{"compound": "BaCaNI", "space_group": "R-3m", "method": "diffusion Monte Carlo on cohesion (with LDA's fixed nodes)", "DMC cohesive energy [eV/atom]": 3.79}